Calculated properties

Pd5AuCu8 (Amm2) (at 5 GPa) was studied in v2-sregTM, where its N(E) within ~0.4 eV of E$_F$ equals 0.405 states/eV per atom.